ZrCrSb [Pnma]
functional: HISS
unit cell volume (Z = 4): 243.1 Å³

NiS6Br2 [P-1]
functional: r²SCAN+rVV10
unit-cell volume: 203.4 Å³
number of formula units Z: 1

Al2NP [P3m1]
functional: r2SCAN meta-GGA
conventional cell volume: 59.78 Å³
number of atoms in the cell: 4
volume per atom: 14.94 Å³

Rh6B2Sn5 [P-62m]
functional: DFT (PBEsol)
unit cell volume (13 atoms): 208.0 Å³

ZnHf23N12 [Pmm2]
functional: r2SCAN meta-GGA
unit-cell volume: 551.5 Å³
number of formula units Z: 1
volume per atom: 15.32 Å³

CaOs2Si2 [I4/mmm]
functional: r²SCAN+rVV10
unit cell volume: 168.2 Å³
number of atoms in the cell: 10

Cu3Sn [P6_3/mmc]
functional: SevenNet-0 (machine-learned potential)
unit cell volume: 115.9 Å³
number of formula units Z: 2

chlorine pentafluoride [I4]
functional: r2SCAN meta-GGA
unit cell volume (Z = 2): 174.7 Å³
volume per atom: 14.56 Å³

La6Al2SiSe14 [P3]
functional: r²SCAN+rVV10
cell volume V (Z = 1): 603.5 Å³
volume per atom: 26.24 Å³

C54-titanium disilicide
functional: PET-OMat-S (machine-learned potential)
unit cell volume (Z = 8): 339.4 Å³
volume per atom: 14.14 Å³

NbRuSb half-Heusler
functional: r2SCAN meta-GGA
unit-cell volume: 234.0 Å³
number of atoms in the cell: 12

Bi2InGaO6 [Cm]
functional: vdW-DF3-opt2
unit cell volume: 291.6 Å³
number of formula units Z: 2
volume per atom: 14.58 Å³

GeHg2SnO5 [P3m1]
functional: revPBE+D3(BJ)
unit-cell volume: 129.7 Å³
number of formula units Z: 1

zvyagintsevite (Pd3Pb)
functional: r²SCAN-L
unit cell volume: 69.32 Å³
number of atoms in the cell: 4

Dy2Ni2Sn [Immm]
functional: r2SCAN meta-GGA
conventional cell volume (10 atoms): 195.7 Å³

alpha-aluminium fluoride [R-3c]
functional: r2SCAN meta-GGA
volume of the unit cell (hexagonal axes, Z = 6): 258.0 Å³

Ca2PdZn2 [C2/c]
functional: r2SCAN meta-GGA
unit-cell volume: 440.6 Å³
number of formula units Z: 4

orthorhombic LuFeO3 [Pnma]
functional: r2SCAN meta-GGA
cell volume V (20 atoms): 217.8 Å³

C12H32N2O9 [C2]
functional: r²SCAN+rVV10
volume of the conventional unit cell: 855.8 Å³
number of formula units Z: 2
volume per atom: 7.780 Å³

YSn2 [Cmcm]
functional: r2SCAN meta-GGA
unit-cell volume: 316.4 Å³
number of atoms in the cell: 12

MgCd2Sn [P4/mmm]
functional: DFT-LDA
cell volume V (4 atoms): 85.10 Å³

Ti2SiN [R-3m]
functional: rVV10
volume of the conventional unit cell (hexagonal axes, 12 atoms): 154.2 Å³

ZrNiGe2Si2 [C2]
functional: DFT (PBEsol)
conventional cell volume (Z = 2): 184.8 Å³

LaY4 [R-3m]
functional: PET-OMat-S (machine-learned potential)
volume of the unit cell (hexagonal axes, 15 atoms): 500.1 Å³